corundum-type Mg4Ta2O9 by r2SCAN → net moment 0.00 μB/formula unit
RhReAs2Te2 (P21) by r2SCAN → net moment 0.00 μB/formula unit
Ag4Ir6O19 (I23) by r2SCAN (remark: the magnetic order is undecided) → net moment 0.04 μB/formula unit
GdLu6AlMo12O48 (P1) by r2SCAN (remark: the magnetic order is undecided) → net moment 7.00 μB/formula unit
Mn4AsP3 (P-6m2) by LDA (remark: other calculations of this phase find no net moment) → net moment 9.26 μB/formula unit
TaCrN2 (Imm2) by PW91 (remark: another spin order may be lower) → net moment 0.83 μB/formula unit
LaTh2PS4 (Pnma) by r2SCAN+rVV10 → net moment 0.00 μB/formula unit
MnNi3 (Pmmm) by WC → net moment 4.97 μB/formula unit
CoPAs2Cl2 (C2) by rev-vdW-DF2 (remark: another spin order may be lower) → net moment 1.00 μB/formula unit
LiTiTe2 (P-3m1) by HSE06 → net moment 1.0 μB/formula unit
lithium chromite (C2/c) by r2SCAN+U → net moment 0.00 μB/formula unit
Ti4Se5 (P-1) by r2SCAN → net moment 0.00 μB/formula unit
Zn3InGaO6 (R3m) by r2SCAN → net moment 0.00 μB/formula unit
InMnGaF6 (P312) by HISS → net moment 5.00 μB/formula unit
CuPdTeSe3 (Pc) by r2SCAN → net moment 0.00 μB/formula unit
monoclinic Sr2CaWO6 by HSE06 → net moment 0.00 μB/formula unit